Simulation summary

| compound | symmetry | functional | result |
|---|---|---|---|
| FeLi₂O₃ | Cc, No. 9 | r²SCAN+U | cell volume V 417.1 Å³; number of formula units Z 8; volume per atom 8.690 Å³ |
| Cu₂BaGeS₄ | I222, No. 23 | r²SCAN+rVV10 | cell volume (16 atoms) 358.1 Å³ |
| Sc3S | R-3c | DFT-r2SCAN | unit cell volume (hexagonal axes) 542.1 Å³; number of atoms in the cell 24; volume per atom 22.59 Å³ |
| In₂NiLa | Cmmm, No. 65 | DFT-PBEsol | unit cell volume (Z = 4) 368.9 Å³ |
| NbTi₃B₄ | Pm, No. 6 | DFT-r2SCAN | cell volume V (Z = 1) 86.56 Å³; volume per atom 10.82 Å³ |
| Au4In3Ga | P2/c | DFT-r2SCAN | unit cell volume (16 atoms) 335.0 Å³ |
| Sn3CSi12 | I-4m2 | DFT (LDA) | volume of the unit cell (32 atoms) 654.5 Å³; volume per atom 20.45 Å³ |
| Ba2SrScTi2O9 | P-3m1 | DFT-PBEsol | cell volume (Z = 1) 193.5 Å³; volume per atom 12.90 Å³ |
| Ta2MoCr | Fm-3m | DFT-r2SCAN | volume of the conventional unit cell 251.6 Å³; number of atoms in the cell 16 |
| HNiO₂ | Cmcm, No. 63 | PET-OMat-S (machine-learned potential) | unit cell volume 132.9 Å³; number of atoms in the cell 16 |
| CrFr₃F₅ | P4/mbm, No. 127 | r²SCAN+U | conventional cell volume (18 atoms) 418.0 Å³; volume per atom 23.22 Å³ |
| GaTa₃ | Pm3̄n, No. 223 | MACE-MPA-0 (machine-learned potential) | volume of the unit cell 133.7 Å³; number of atoms in the cell 8 |
| SnNpK₂S₄ | P2/m, No. 10 | r²SCAN+rVV10 | unit-cell volume 212.6 Å³; number of formula units Z 1 |
| Zr₈C₄O₃ | C2/m, No. 12 | DFT-r2SCAN | conventional cell volume 403.2 Å³; number of atoms in the cell 30 |
| GaNi₄Ca₂Si₃ | P4̄m2, No. 115 | DFT-r2SCAN | volume of the unit cell 152.7 Å³; number of formula units Z 1 |
| NiCu5 | Cmmm | DFT-r2SCAN | unit cell volume 134.6 Å³; number of formula units Z 2 |
| pyrite-type PbO₂ | Pa3̄, No. 205 | WC | unit cell volume 161.5 Å³; number of formula units Z 4 |
| TiNaS₂ | R3̄m, No. 166 | DFT-r2SCAN | conventional cell volume (hexagonal axes) 432.5 Å³; number of formula units Z 6 |
| Sr2CoZnO2S2 | P3m1 | DFT-HSE06 | unit cell volume (Z = 1) 153.8 Å³ |
| NbLaBa₂O₆ | C2/m, No. 12 | DFT-r2SCAN | unit cell volume (Z = 2) 323.3 Å³ |
| beta-GeTe | - | PET-MAD-S 1.6 (machine-learned potential) | unit cell volume 213.2 Å³; number of atoms in the cell 8; volume per atom 26.65 Å³ |
| AlInO₃ | P6₃/mmc, No. 194 | LAK | volume of the conventional unit cell 110.9 Å³; number of formula units Z 2 |
| NiCuO₂ | Cmcm, No. 63 | r²SCAN+U | volume of the unit cell 155.0 Å³; number of atoms in the cell 16; volume per atom 9.690 Å³ |
| bcc W | - | DFT-PBEsol | unit cell volume 31.41 Å³; number of atoms in the cell 2 |